First-principles data

[AMSET without the carriers' screening of phonons (r2SCAN's bands fitted to HSE06's, with spin-orbit coupling)] Ag2In2S5Zn [#8]: hole mobility at 900 K (AMSET) = 5 cm² V⁻¹ s⁻¹, peak thermoelectric power factor (PF) for holes calculated with AMSET at 900 K = 4.1 μW/(cm K²), Seebeck coefficient calculated with AMSET at 900 K and a hole concentration of 10¹⁹ cm⁻³ = 438 μV K⁻¹, maximum p-type thermoelectric figure of merit at 900 K (assumed κL) = 0.32, μh (AMSET, 900 K, second-best axis) = 2 cm² V⁻¹ s⁻¹, 1/τ_POP (holes, pure crystal, 900 K) = 338.5 per ps